Calculations on Au4 Rh1 (space group I4/m) with DFT-r2SCAN yield a Fermi-level DOS projected onto Rh 4d orbitals (per eV per Rh atom) of 1.29 and a Fermi-level DOS projected onto Au 5d orbitals (per eV per Au atom) of 0.11.